SrIn$_6$Sn$_5$ (space group Immm) by hybrid DFT (HSE06) → calculated band gap 0.00 eV
LaPt2Si (space group Cmcm) by DFT (r2SCAN) → states at Fermi level with spin-orbit coupling 0.58 per eV per atom, cohesive energy with spin-orbit coupling 5.91 eV/atom
HfZr5GaSb2 (space group Amm2), -3% biaxial strain in the (001) plane, other dimensions held by vdW-DF3-opt1 → density of states within about 0.2 eV of the Fermi level 0.331 states/eV per atom
Ti10AuSb5 (space group I422) by DFT (r2SCAN) → interband ε2 (3 eV) 14, interband ε2 (5 eV) 10
Pd3Pt7 (space group C2/m) by DFT (r2SCAN) → states at the Fermi level 1.62 per eV per atom
Ti$_4$MnSe$_8$ (space group F$\bar{4}$3m) by PBEsol+DMFT → largest lasting moment of a d shell in the paramagnet 4.303 μB, largest instantaneous moment of a d shell 4.367 μB
BaPdSbO6 (space group P312) by BLYP → density of states within about 0.4 eV of the Fermi level 0.637 states/eV per atom
InGaAsSb (space group P4mm), Ge$_\text{As}$, 1 of 8 replaced by DFT (r2SCAN) → density of states within about 0.4 eV of the Fermi level 0.351 states/eV per atom
Zn2VO4 (space group Imma) by r²SCAN+U, with HSE06's ε∞ → static permittivity 19.2
Mg2ScO2(BO3) (space group Pbam), electrons by HSE06+SOC → Seebeck coefficient at 600 K (doping 1e+18 per cm³) -718 μV/K, Seebeck coefficient at 600 K (doping 1e+19 per cm³) -520 μV/K, Seebeck coefficient at 600 K (doping 1e+20 per cm³) -324 μV/K, Seebeck coefficient at 600 K (doping 1e+21 per cm³) -145 μV/K
(001) BaPdGe$_2$ surface (space group Pmmn) by the study of adsorption in BEEF-vdW (on RPBE's structures) → spread of the adsorption energy of C over BEEF-vdW's ensemble 0.31 eV, spread of the adsorption energy of CH3 over BEEF-vdW's ensemble 0.22 eV, spread of the adsorption energy of C less that of CH3 over BEEF-vdW's ensemble 0.32 eV
Zr$_6$MnSi$_2$ (space group P$\bar{6}$2m) by DFT (r2SCAN) → electrons per atom (filled shells, Zr 4d) 3.1, band centre from the Fermi level (filled shells, Zr 4d) -1.58 eV, electrons per atom (filled shells, Mn 3d) 5.7, band centre from the Fermi level (filled shells, Mn 3d) -2.37 eV, electrons per atom (filled shells, Si 3p) 3.1, band centre from the Fermi level (filled shells, Si 3p) -2.53 eV
MnPd$_2$ (space group Pnma) by DFT (r2SCAN) (remark: without LO-TO splitting) → top optical phonon 218 cm⁻¹
CaSb$_3$ (space group P$\bar{1}$) by r²SCAN+rVV10 → calculated band gap with spin-orbit coupling 0.00 eV
Ag$_2$CdSiTe$_4$ (space group I$\bar{4}$2m), holes in the valence band by HSE06+SOC → Seebeck coefficient at 300 K (doping 1e+18 per cm³) 384 μV/K, Seebeck coefficient at 300 K (doping 1e+19 per cm³) 215 μV/K, Seebeck coefficient at 300 K (doping 1e+20 per cm³) 104 μV/K, Seebeck coefficient at 300 K (doping 1e+21 per cm³) 46 μV/K
CaMg$_2$S$_3$ (space group P$\bar{3}$m1) by DFT (r2SCAN) → highest polar longitudinal frequency 387 cm-1